Calculated properties

compound & symmetry & functional & unit-cell volume [Å³] & number of formula units Z \\
\hline
MgZn5S3Se3 & P3m1 & MACE-MPA-0 (machine-learned potential) & 270.3 & 1 \\
Zr3NiRhIrAl3 & P-6 & r²SCAN & 150.9 & 1 \\